Computed values

SevenNet-l3i5+D3(BJ) (machine-learned potential) predicts that CdMnSe2 (space group P3m1, No. 156) has a unit-cell volume (4 atoms) of 107.1 Å³ and a volume per atom of 26.77 Å³.
HSE predicts that CaMg2S3 (space group P-3m1, No. 164) has a unit-cell volume of 115.5 Å³, a number of atoms in the cell of 6 and a volume per atom of 19.26 Å³.
r²SCAN predicts that BiCr4Se8 (space group R-3m, No. 166) has a unit-cell volume (hexagonal axes, 39 atoms) of 936.4 Å³.
r²SCAN gives lithium superoxide (space group Pbca, No. 61) a unit-cell volume (24 atoms) of 224.3 Å³.